Calculations on SrWN3 in P1, no. 1 (temperature: 300 K) with r²SCAN yield a single-grain lattice thermal conductivity κl (a axis, 100 nm grain) of 6.7 W m-1 K-1, a κL along b in a single 100 nm grain of 3.5 W m-1 K-1 and a lattice thermal conductivity along the c axis within a single 100 nm grain of 3.3 W m-1 K-1.
Calculations on Si2NCl5 in P21/c, no. 14 with r2SCAN+rVV10 yield an energy above the convex hull of 30 meV per atom, an E_coh of 4.07 eV atom⁻¹ and a theoretical density of 2.01 g/cm3.
With r²SCAN, we obtain for BaCaRu2O8 in R-3, no. 148 an rms vibrational amplitude of barium in the c direction at 298 K of 0.111 Å, a root-mean-square displacement of barium perpendicular to the c axis at 298 K of 0.160 Å, an rms vibrational amplitude of calcium in the c direction at 298 K of 0.128 Å, a root-mean-square displacement of calcium perpendicular to the c axis at 298 K of 0.122 Å, an rms vibrational amplitude of ruthenium in the c direction at 298 K of 0.132 Å and a root-mean-square displacement of ruthenium perpendicular to the c axis at 298 K of 0.104 Å.
With r²SCAN, we obtain for MgMoTeO6 in P21212 a Kurtz–Perry effective second-harmonic generation coefficient dKP of 4.04 pm/V, a largest nonlinear optical coefficient d with fundamental and second harmonic polarised in the same direction of 5.52 pm/V and a Miller coefficient of 0.120 pm/V.